crystal  space group  system  theory  result
tetragonal LaIrGa₃  I4mm  constrained to the LaNiGa₃ lattice  HSE06 hybrid DFT  lowest zone-center optical phonon frequency (negative if imaginary) 68.07 cm-1
tetragonal Bi₂O₂Te  I4/mmm  +1% [001] uniaxial strain  HSE06 hybrid DFT  lowest zone-center optical phonon frequency (negative if imaginary) 24.43 cm-1
zinc blende SiGe  -  under biaxial strain of +2.4% in the (111) plane  DFT (PBEsol)  lowest zone-center optical phonon frequency (negative if imaginary) 386.6 cm-1; mean phonon thermal conductivity κ_ph at a temperature of 300 K 93.66 W m-1 K-1; lattice thermal conductivity κ_⊥ (normal to c) at 300 K 92.92 W m-1 K-1; lattice thermal conductivity parallel to c (300 K) 95.15 W m-1 K-1; average κ_L at 300 K (isotopically pure) 133.2 W m-1 K-1
tetragonal Ba₃PtO₄  I4/mmm  under biaxial strain of +0.5% in the (001) plane  PET-OMat-S+D3(BJ) (machine-learned potential)  lowest zone-center optical phonon frequency (negative if imaginary) 44.68 cm-1
SbGa3P4  P3m1  -  DFT-LDA  lowest zone-center optical phonon frequency (negative if imaginary) -34.19 cm-1
double antiperovskite Na₆OSI₂  -  -  DFT (PBEsol)  lowest zone-center optical phonon frequency (negative if imaginary) 38.10 cm-1; one-third of the trace of the high-frequency dielectric tensor 3.683; directionally averaged long-wavelength refractive index 1.919; optical anisotropy Δn (n_e − n_o) 0.000
Cd3Zn2SSe4  R3m  -  SevenNet-l3i5 (machine-learned potential)  lowest zone-center optical phonon frequency (negative if imaginary) 26.15 cm-1
Mg4LaY  F-43m  -3% biaxial strain in the (110) plane  PET-MAD-S 1.6 (machine-learned potential)  lowest zone-center optical phonon frequency (negative if imaginary) 83.24 cm-1